DFT results

crystal; space group; functional; remark; result
AlPdNiIn; F-43m, no. 216; SOGGA11; -; "volume of the unit cell 251.4 Å³; number of atoms in the cell 16"
La8GeBi3Te4; R-3m; r2SCAN+rVV10; -; volume of the unit cell (hexagonal axes, Z = 3) 1655 Å³
CaY2ThTe6; P-31m; r2SCAN+rVV10; -; "volume of the unit cell 721.4 Å³; number of atoms in the cell 20"
NdNi6Ge4; P-6m2, no. 187; LDA; -; "volume of the unit cell (Z = 1) 144.7 Å³; volume per atom 13.15 Å³"
AlCu; P63/mmc; EAM (force field); doubtful: it relaxed to a cell whose proportions differ from the given one's by over 8%; volume of the unit cell (Z = 2) 57.61 Å³
SrNb8O14; Pbam; HSE06; -; volume of the unit cell (46 atoms) 559.8 Å³
Y4HfZr3O14; R-3m; SevenNet-0+D3(BJ) (machine-learned potential); -; volume of the unit cell (hexagonal axes, 66 atoms) 874.2 Å³
MoSi7Se8S7Cl; P1; optB88-vdW; -; "volume of the unit cell (24 atoms) 606.5 Å³; volume per atom 25.27 Å³"